DFT results

| crystal | space group | case | method | out-of-plane strain ε⊥ for the (0001) orientation [%] |
|---|---|---|---|---|
| zinc sulfide (ZnS) | P6₃mc | (0001) biaxial strain, ε = +3% | r²SCAN | -1.798 |